cubic MgTe [F$\bar{4}$3m], interstitial Ag atom | r2SCAN+rVV10 | binding energy of an extra silver atom to the host lattice -2.15 eV | volume occupied by a single inserted Ag atom 10.0 Å^3 | change in total magnetic moment of the cell on adding one Ag atom 1 Bohr magnetons